Calculations on GaBP₂ (P4̄m2, no. 115) (temperature: 300, grain: 20) with r2SCAN meta-GGA yield a lattice thermal conductivity along c at 300 K by the Boltzmann equation in r2SCAN of 61.23 W/(m K).